Calculations on NaIn3P2Se2 (space group P-4m2, No. 115) with r²SCAN+D3(BJ) yield a volume of the unit cell of 220.7 Å³ and a number of formula units Z of 1.
Calculations on Zn2VN3 (space group Imm2, No. 44) with DFT (r2SCAN) yield a unit cell volume (12 atoms) of 136.9 Å³.
Calculations on CaCu4As3 (space group P4/mmm, No. 123) with DFT (r2SCAN) yield a unit cell volume of 133.4 Å³, a number of atoms in the cell of 8 and a volume per atom of 16.67 Å³.
Calculations on SrPd2Zn9 (space group I41/amd, No. 141) with DFT (r2SCAN) yield a unit cell volume (Z = 4) of 779.0 Å³ and a volume per atom of 16.23 Å³.
With SCAN, we obtain for KIrS2 (space group P63/mmc, No. 194) a unit cell volume (Z = 2) of 157.4 Å³.
Calculations on Sn2Ta2O7 (space group Fd-3m) with DFT (r2SCAN) yield a unit cell volume (88 atoms) of 1203 Å³.
With DFT (PBEsol), we obtain for TiF2 (space group Fm-3m) a unit cell volume of 132.3 Å³ and a number of atoms in the cell of 12.
With DFT (PBE), we obtain for B20 FeSi a unit cell volume of 87.99 Å³ and a number of formula units Z of 4.
Calculations on B3P2N (space group Cmc21, No. 36) with SevenNet-l3i5 (machine-learned potential) (remark: doubtful: it relaxed to a cell whose proportions differ from the given one's by over 8%) yield a conventional cell volume of 230.3 Å³ and a number of atoms in the cell of 24.
With r²SCAN+rVV10, we obtain for SiOSe (space group P21/c, No. 14) a conventional cell volume of 251.4 Å³ and a number of formula units Z of 4.
With DFT (PBEsol), we obtain for NiAg2In3 (space group P3m1) a unit cell volume of 114.7 Å³ and a number of atoms in the cell of 6.
With DFT (r2SCAN), we obtain for Bi2O2Te (space group I4/mmm, No. 139) a cell volume (Z = 2) of 203.5 Å³.
Calculations on PbAl2ZrO6 (space group P4/mmm, No. 123) with DFT (PBEsol) yield a conventional cell volume (10 atoms) of 101.5 Å³ and a volume per atom of 10.15 Å³.
Calculations on Ba2CaP2 (space group Ibam) with r²SCAN+rVV10 yield a unit-cell volume of 662.6 Å³, a number of atoms in the cell of 20 and a volume per atom of 33.13 Å³.
Calculations on Zn4O3S (space group I-42m) with SG4 yield a volume of the conventional unit cell (16 atoms) of 214.6 Å³.
Calculations on UFeB2 (space group Pnma, No. 62) with DFT (r2SCAN) yield a unit cell volume (16 atoms) of 178.7 Å³.
With hybrid DFT (HSE06), we obtain for LiGeBiSe3 (space group Pm) a volume of the conventional unit cell (Z = 2) of 291.8 Å³.
Calculations on As2Sb2SeTe5 (space group Pm, No. 6) with PBE+D3(BJ) yield a unit-cell volume (10 atoms) of 282.4 Å³.
Calculations on NbN (space group I41md, No. 109) with DFT (r2SCAN) yield a unit cell volume (Z = 4) of 88.75 Å³.
With DFT (r2SCAN), we obtain for V4Ni5Rh4 (space group I4/m, No. 87) a volume of the conventional unit cell (26 atoms) of 321.1 Å³.
Calculations on CuBe (space group P213, No. 198) with DFT (r2SCAN) yield a cell volume V (Z = 4) of 78.24 Å³.
Calculations on spinel Co2GeO4 with DFT (r2SCAN) yield a cell volume V of 574.6 Å³, a number of atoms in the cell of 56 and a volume per atom of 10.26 Å³.
Calculations on Ca2GeB2O7 (space group P-421m, No. 113) with DFT (r2SCAN) yield a unit cell volume of 252.7 Å³ and a number of atoms in the cell of 24.
Calculations on Rb2KAlO3 (space group C2/m, No. 12) with DFT (r2SCAN) yield a cell volume V (28 atoms) of 523.9 Å³.